{"compound": "Ba2ZrWO6", "space_group": "I4/mmm", "method": "HSE06", "computed least direct gap [eV]": 0.49}
{"compound": "defect chalcopyrite ZnGa₂Se₄", "space_group": "I4̄", "method": "HSEsol", "computed least direct gap [eV]": 2.51, "experiment": "band gap 2.2 eV (defect chalcopyrite, 298 K, approximate)"}
{"compound": "TbAg₃(CN)₆·3H₂O", "space_group": "P6₃/mcm", "method": "HSE06", "remark": "4f levels left out", "computed least direct gap [eV]": 3.17}
{"compound": "Cs₇O₂I₃", "space_group": "Cmmm", "method": "HSE06", "computed least direct gap [eV]": 1.98, "computed band gap with spin-orbit coupling [eV]": 1.98}
{"compound": "Tm(OH)2Cl", "space_group": "Pnma", "method": "HSE06", "remark": "4f levels left out", "computed least direct gap [eV]": 6.31}
{"compound": "Na₂BiAsSe₄", "space_group": "P2/m", "method": "HSE06", "computed least direct gap [eV]": 1.68, "computed band gap with spin-orbit coupling [eV]": 1.06, "computed least direct gap with spin-orbit coupling [eV]": 1.46}
{"compound": "Ca₂CdSb₂", "space_group": "Pnma", "method": "HSE06", "computed least direct gap [eV]": 0.78, "computed band gap with spin-orbit coupling [eV]": 0.62, "computed least direct gap with spin-orbit coupling [eV]": 0.62}
{"compound": "AgMg₂InTe₄", "space_group": "I4̄2m", "method": "HSE06", "computed least direct gap [eV]": 2.06, "computed band gap with spin-orbit coupling [eV]": 1.79}